{"compound": "As in the Cu matrix (T = 600 K)", "method": "DFT-r2SCAN", "free energy of solute segregation to grain boundaries [eV]": -0.614, "solute segregation energy at the strongest trapping site [eV]": -0.862, "volume change per dissolved impurity atom [Å3]": 5.12}
{"compound": "Cu in the Al matrix (T = 600 K)", "method": "DFT-r2SCAN", "free energy of solute segregation to grain boundaries [eV]": -0.311, "solute segregation energy at the strongest trapping site [eV]": -0.585, "volume change per dissolved impurity atom [Å3]": -5.44}
{"compound": "Na in the Cu matrix (T = 800 K)", "method": "DFT-r2SCAN", "free energy of solute segregation to grain boundaries [eV]": -0.741, "solute segregation energy at the strongest trapping site [eV]": -0.889, "volume change per dissolved impurity atom [Å3]": 7.10}
{"compound": "Os in the Cu matrix (T = 600 K)", "method": "DFT-r2SCAN", "free energy of solute segregation to grain boundaries [eV]": -0.164, "solute segregation energy at the strongest trapping site [eV]": -0.255, "volume change per dissolved impurity atom [Å3]": 3.76}
{"compound": "Ge in the Ni matrix (T = 850 K)", "method": "DFT-r2SCAN", "free energy of solute segregation to grain boundaries [eV]": -0.365, "solute segregation energy at the strongest trapping site [eV]": -0.467, "volume change per dissolved impurity atom [Å3]": 2.22}